First-principles data

Ga<sub>4</sub>HfZr<sub>3</sub> [Cm, monoclinic]
functional: PET-OMAD-S (machine-learned potential)
lowest ω<sub>opt</sub>(Γ) (< 0 if imaginary): 73.75 1/cm

BaCdPtSn<sub>2</sub> [Imm2, orthorhombic]
functional: r2SCAN+SOC
N(E) within ~0.2 eV of E<sub>F</sub>: 0.434 states/eV per atom

MgO<sub>3</sub>Zn<sub>2</sub>(010) surface [Cc, monoclinic], top layer Zn<sub>2</sub>O<sub>2</sub>, then MgZnO<sub>2</sub>, from the bulk band edges
functional: r2SCAN meta-GGA
surface EA: 4.42 eV

Hf4ZrS6Se4 [P3m1], at 0.5 GPa
functional: r2SCAN+D3(BJ)
V/N: 23.1 A^3/atom

glassy SiN:H (74 at.% Si, 17 at.% N and 9 at.% H, ρ = 2.413 g/cm³)
functional: r2SCAN+rVV10
remark: a learned potential made the glass
elastic modulus (E): 123.464 GPa
mean coordination number (MCN): 3.813
average bond length d<sub>avg</sub>: 2.176 Å
E<sub>form</sub>: -0.082 eV per atom
scalar pressure: 0.198 GPa

Sc3InS6 [R3], N on S's site, site 9b at 0.0 0.69 0.6, in the growth that favours it most
functional: r2SCAN with HSE06 band edges
remark: further charges may be stable
defect formation energy of the +3 charge state for E<sub>F</sub> at the valence band edge: 1.60 eV
defect formation energy of the +2 charge state for E<sub>F</sub> at the valence band edge: 2.02 eV
defect formation energy of the +1 charge state for E<sub>F</sub> at the valence band edge: 2.30 eV
defect formation energy of the -1 charge state for E<sub>F</sub> at the valence band edge: 3.22 eV

Hf<sub>3</sub>Pd<sub>2</sub>Zn [P4mm, tetragonal]
functional: MACE-MPA-0 (machine-learned potential)
lowest ω<sub>opt</sub>(Γ) (< 0 if imaginary): 58.63 1/cm

Fm-3m TaN(100) on Fm-3m AgCl(100)
functional: r2SCAN+rVV10
remark: this method failed a lab check: work of separation
work of interfacial separation: 1.41 J m⁻²

Ca<sub>2</sub>LiPt<sub>2</sub> [Immm, orthorhombic]
functional: DFT (PBEsol)
Debye temperature from elastic constants: 247.2 K

La<sub>3</sub>STe<sub>2</sub> [P-3m1, trigonal]
functional: PBEsol + SOC
ρ<sub>a</sub>(300 K): 37 micro-ohm cm
electrical resistivity along the c axis at 300 K: 31 micro-ohm cm

BaNa<sub>2</sub>Y [P4/mmm, tetragonal]
functional: r2SCAN+SOC
remark: doubtful
⟨v<sub>F</sub>⟩: 2.293 10⁵ m/s

TiSi<sub>2</sub>(010) (C54 structure) covered by TiN(001)
functional: r2SCAN+rVV10
work of separation (WoS): 1.63 J m⁻²
work of adhesion (limited to the metal's work of cohesion): 1.63 J m⁻²
angle of contact: 95 deg
interlayer distance at the interface: 1.77 Å

BiO<sub>3</sub>Y<sub>3</sub> [C2/m, monoclinic]
functional: r2SCAN meta-GGA
remark: without LO-TO splitting
maximum zone-center phonon frequency (no LO-TO splitting): 529 1/cm

Fe<sub>4</sub>NiO<sub>8</sub>Zn [R3m, rhombohedral]
functional: r2SCAN+U
net magnetic moment μ: 0.86 μB/atom
experiment: Zn0.5Ni0.5Fe2O4 (alloy, spinel, Fd-3m): saturation moment per atom 0.714 μB (low temperature)

Cu3AsS4 [I-42m]
functional: DFT (PBEsol)
N(E) within ~0.2 eV of E<sub>F</sub>: 0.182 states/eV per atom
G<sub>Hill</sub>: 33.57 GPa
Hill Young's modulus E<sub>H</sub>: 88.96 GPa
stiffness matrix element C11: 113.3 GPa
stiffness matrix element C12: 69.95 GPa
stiffness matrix element C13: 71.33 GPa
experiment: Cu3AsS4 (phase not stated): shear modulus 47.5 GPa (298 K, ultrasound), Young's modulus 132 GPa (298 K)

CoMn<sub>2</sub>S<sub>4</sub> [Fd-3m, cubic]
functional: r2SCAN meta-GGA
D(E<sub>F</sub>): 0.34 per eV per atom

silver lanthanum double molybdate (LaAgMo<sub>2</sub>O<sub>8</sub>) [I-4, tetragonal], under 20 GPa pressure
functional: r2SCAN meta-GGA
lowest ω<sub>opt</sub>(Γ) (< 0 if imaginary): 74.16 1/cm
average ε<sub>∞</sub>: 5.589
direction-averaged n(0): 2.364
n<sub>e</sub> − n<sub>o</sub>: -0.075

BaLaNbO<sub>6</sub>Zn [P1, triclinic], under uniaxial strain of -2% in the [001] direction
functional: DFT (PBEsol)
a: 5.675 Å
unit cell dimension b: 5.677 Å
unit-cell parameter c: 5.573 Å
volumetric mass density: 6.793 g cm⁻³
average nearest-neighbor distance: 2.094 Å
minimum distance from Ba to its nearest neighbors: 2.600 Å

Co<sub>4</sub>NiZr [F-43m, cubic]
functional: r2SCAN + SOC
orbital magnetic moment of zirconium with spins along the a axis: -0.013 μB
orbital magnetic moment of cobalt with spins along the a axis: 0.075 μB
orbital magnetic moment of nickel with spins along the a axis: 0.056 μB

H<sub>2</sub>IN<sub>3</sub>Sr<sub>6</sub> [P-3m1, trigonal]
functional: r2SCAN meta-GGA
average Bader charge of Sr: 1.41 e
average Bader charge of N: -2.00 e
average Bader charge of H: -0.81 e
average Bader charge of I: -0.81 e

B<sub>5</sub>IMg<sub>8</sub>N<sub>10</sub> [Imma, orthorhombic], B-site Si (Si<sub>B</sub>), Wyck. 8h, x/a = 0, y/b = 0.04, z/c = 0.65
functional: HSE06 hybrid DFT
(1+/0) level relative to the valence band maximum: 2.32 eV
(1+/0) level's depth below the conduction band minimum: 1.61 eV
(0/1-) level relative to the valence band maximum: 3.02 eV
(0/1-) level's depth below the conduction band minimum: 0.91 eV

Ag<sub>3</sub>NbS<sub>4</sub> [P-43m, cubic], Nb-site W (W<sub>Nb</sub>)
functional: HSE06 hybrid DFT
(1+/0) level relative to the valence band maximum: 1.19 eV
(1+/0) level's depth below the conduction band minimum: 1.37 eV
(0/1-) level relative to the valence band maximum: 2.45 eV
(0/1-) level's depth below the conduction band minimum: 0.10 eV

In<sub>5</sub>La [P4/mmm, tetragonal]
functional: r2SCAN meta-GGA
net magnetic moment μ: 0.00 μB/atom

perovskite EuH<sub>3</sub>Li
functional: r2SCAN meta-GGA
one-dimensional rms displacement of Li atoms at 0 K: 0.079 Å
one-dimensional rms displacement of Eu atoms at 0 K: 0.038 Å
one-dimensional rms displacement of H atoms at 0 K: 0.151 Å